Formula; Symmetry; System; Functional; Remark; Result
sapphire (Al2O3); -; complex of C replacing Al and Hf replacing Al; PBE0; "C_Al–Hf_Al(-4) can rearrange into a lower defect; C_Al–Hf_Al(-4) has rearranged away from the named sites; the host may rearrange around C_Al–Hf_Al(-4); C_Al–Hf_Al(-4) may not be converged; the host may rearrange around C_Al(-3)"; binding energy (positive if they attract) (C_Al(-3) + Hf_Al(-1) → C_Al–Hf_Al(-4)) 4.05 eV
wurtzite AlN; P63mc; Ca on Al's site next to Zn on Al's site; PBE0; -; "binding energy (positive if they attract) (Ca_Al(+1) + Zn_Al(0) → Ca_Al–Zn_Al(+1)) 0.36 eV; binding energy (positive if they attract) (Ca_Al(0) + Zn_Al(0) → Ca_Al–Zn_Al(0)) 0.42 eV; binding energy (positive if they attract) (Ca_Al(0) + Zn_Al(-1) → Ca_Al–Zn_Al(-1)) 0.41 eV; binding energy (positive if they attract) (Ca_Al(-1) + Zn_Al(-1) → Ca_Al–Zn_Al(-2)) -0.54 eV"
beta-Ga2O3; C2/m; complex of Li replacing Ga and N replacing O; DFT-HSE06; -; "binding energy (positive if they attract) (Fermi level at mid-gap) 0.92 eV; binding energy (positive if they attract) (Fermi level at the conduction band's bottom) -1.57 eV; binding energy (positive if they attract) (between neutral defects) 1.96 eV"
monoclinic HfO2; P21/c; Lu on Hf's site next to Mg on Hf's site; DFT-HSE06; -; "binding energy (positive if they attract) (Fermi level at mid-gap) -0.32 eV; binding energy (positive if they attract) (Fermi level at the conduction band's bottom) -0.32 eV"
m-ZrO2; -; complex of Cl replacing O and the F interstitial; DFT-r2SCAN; F_i can rearrange into a lower defect; "binding energy (positive if they attract) (Cl_O(+1) + F_i(-1) → Cl_O–F_i(0)) 0.76 eV; binding energy (positive if they attract) (Cl_O(0) + F_i(-1) → Cl_O–F_i(-1)) 0.64 eV"
α-SnO; P4/nmm; Y on Sn's site next to Y on Sn's site; DFT-HSE06; -; binding energy (positive if they attract) (Y_Sn(+1) + Y_Sn(+1) → Y_Sn–Y_Sn(+2)) 0.25 eV
CuAu-type InGaAs2; -; complex of Si replacing In and a vacant As site, ordered alloy; DFT-HSE06; -; binding energy (positive if they attract) (Si_In(+1) + v_As(+1) → Si_In–v_As(+2)) -0.72 eV
HfZrO4; Pc; interstitial O next to interstitial O, an ordered alloy; PBE0; the host may rearrange around O_i(+2); binding energy (positive if they attract) (O_i(0) + O_i(+2) → O_i–O_i(+2)) 0.43 eV
α-quartz SiO2; P3221; S on O's site next to interstitial H; PBE0; -; "binding energy (positive if they attract) (S_O(0) + H_i(+1) → S_O–H_i(+1)) 0.37 eV; binding energy (positive if they attract) (S_O(0) + H_i(-1) → S_O–H_i(-1)) 0.57 eV"
4H-SiC; -; complex of a Si antisite on the C site and the N interstitial; DFT-HSE06; "Si_C–N_i(0) is lower with its parts further apart; Si_C–N_i can rearrange into a lower defect; N_i can rearrange into a lower defect"; binding energy (positive if they attract) (between neutral defects) 0.20 eV
α-quartz GeO2; P3121; Hf on Ge's site next to interstitial H; DFT-r2SCAN; -; binding energy (positive if they attract) (Hf_Ge(0) + H_i(+1) → Hf_Ge–H_i(+1)) 0.25 eV
beta-Si3N4; P63/m; Ge on Si's site next to Ge on Si's site; DFT-HSE06; "Ge_Si–Ge_Si(-4) has rearranged away from the named sites; Ge_Si–Ge_Si(-4) may not be converged; some electrons of Ge_Si–Ge_Si(-4) may be the host's own"; binding energy (positive if they attract) (Ge_Si(-2) + Ge_Si(-2) → Ge_Si–Ge_Si(-4)) -1.47 eV
diamond cubic Si; -; complex of a substitutional Sb atom and the Cl interstitial; DFT-HSE06; Sb_Si–Cl_i(+2) is lower with its parts further apart; "binding energy (positive if they attract) (Fermi level at the valence band's top) -0.45 eV; binding energy (positive if they attract) (Fermi level at mid-gap) -0.45 eV"
CaF2; Fm-3m; complex of O replacing F and the F self-interstitial; DFT-r2SCAN; "O_F–F_i(+1) has rearranged away from the named sites; the host may rearrange around O_F(+1)"; binding energy (positive if they attract) (O_F(+1) + F_i(0) → O_F–F_i(+1)) 1.90 eV
molybdenite (MoS2); P6_3/mmc; complex of F replacing S and the H interstitial; DFT-HSE06; -; "binding energy (positive if they attract) (F_S(+1) + H_i(+1) → F_S–H_i(+2)) -0.11 eV; binding energy (positive if they attract) (F_S(0) + H_i(0) → F_S–H_i(0)) 1.13 eV; binding energy (positive if they attract) (F_S(0) + H_i(-1) → F_S–H_i(-1)) 1.23 eV"
wurtzite GaN; P6_3mc; complex of Al replacing Ga and B replacing Ga; DFT-HSE06; -; "binding energy (positive if they attract) (Al_Ga(0) + B_Ga(+1) → Al_Ga–B_Ga(+1)) 0.02 eV; binding energy (positive if they attract) (Al_Ga(0) + B_Ga(0) → Al_Ga–B_Ga(0)) -0.05 eV"